formula & symmetry & functional & result \\
\hline
CuZnV2O6 & C2 & r2SCAN+U & unit cell volume (80 atoms) 860.0 Å³; volume per atom 10.75 Å³ \\
tetragonal FeTe & P4/nmm & optB86b-vdW & unit cell volume (Z = 2) 88.00 Å³ \\
B20 PdAl & - & DFT-r2SCAN & unit cell volume 115.1 Å³; number of formula units Z 4 \\
NbPO$_{5}$ & C222$_{1}$, no. 20 & DFT-r2SCAN & unit cell volume (56 atoms) 623.3 Å³ \\
Nb$_{6}$Ga$_{2}$C & I4/mmm, no. 139 & optPBE-vdW & unit cell volume (18 atoms) 297.8 Å³; volume per atom 16.54 Å³ \\
Pt$_{5}$NiGe$_{2}$Si$_{2}$ & Cm, no. 8 & SevenNet-l3i5 (machine-learned potential) & unit cell volume (Z = 2) 308.1 Å³ \\
CaCo$_{2}$B$_{2}$ & I4/mmm, no. 139 & DFT-r2SCAN & unit cell volume (10 atoms) 123.7 Å³ \\
GaAl$_{2}$Sb$_{3}$ & P6$_{3}$mc, no. 186 & DFT-PBEsol & unit cell volume 346.9 Å³; number of formula units Z 2 \\
Sn3N2 & P-3m1 & r2SCAN+rVV10 & unit cell volume (Z = 1) 90.80 Å³; volume per atom 18.16 Å³ \\
MgAg$_{3}$ & P6$_{3}$/mmc, no. 194 & PET-OMAD-S (machine-learned potential) & unit cell volume (Z = 2) 135.8 Å³ \\
CsAuAl$_{2}$Te$_{4}$ & C2/c, no. 15 & DFT-r2SCAN & unit cell volume 5149 Å³; number of formula units Z 16 \\
CsTlClI & P4mm, no. 99 & DFT-PBE & unit cell volume (Z = 1) 193.2 Å³; volume per atom 48.29 Å³ \\
Li$_{2}$Zn$_{3}$O$_{4}$ & P-4m2, no. 115 & DFT-PBEsol & unit cell volume 189.5 Å³; number of atoms in the cell 18 \\
Cu2InGaO4 & P-3m1 & MACE-MPA-0 (machine-learned potential) & unit cell volume 103.6 Å³; number of formula units Z 1 \\
AgAl$_{3}$ & P4/mmm, no. 123 & EAM (force field) & unit cell volume (4 atoms) 66.60 Å³; volume per atom 16.65 Å³ \\
Mg$_{2}$InPN$_{4}$ & Pmn2$_{1}$, no. 31 & DFT-r2SCAN & unit cell volume (16 atoms) 190.6 Å³ \\
GeCPH$_{6}$Cl$_{3}$ & P1, no. 1 & r2SCAN+rVV10 & unit cell volume 178.6 Å³; number of atoms in the cell 12; volume per atom 14.88 Å³ \\
Zn$_{4}$Mg$_{2}$Se$_{4}$TeS & Cm, no. 8 & PET-MAD-S 1.6 (machine-learned potential) & unit cell volume 584.4 Å³; number of atoms in the cell 24 \\
HgCd4O5 & I4/m & DFT-r2SCAN & unit cell volume 266.0 Å³; number of formula units Z 2 \\
ordered PbS$_{0.6}$Te$_{0.4}$ & R-3m, no. 166 & DFT-r2SCAN & unit cell volume (hexagonal axes) 891.3 Å³; number of atoms in the cell 30 \\
AlGeO$_{3}$ & P-31m, no. 162 & r2SCAN0 & unit cell volume 114.2 Å³; number of atoms in the cell 10 \\
δ′-NbN & P6$_{3}$/mmc, no. 194 & PET-OMAD-S (machine-learned potential) & unit cell volume 42.72 Å³; number of formula units Z 2 \\
ordered Sn$_{0.6}$Si$_{0.4}$ & Imma, no. 74 & SevenNet-0 (machine-learned potential) & unit cell volume 585.0 Å³; number of atoms in the cell 20 \\
Pb$_{3}$SnS$_{3}$Se & R3m, no. 160 & DFT-r2SCAN & unit cell volume (hexagonal axes) 643.2 Å³; number of atoms in the cell 24 \\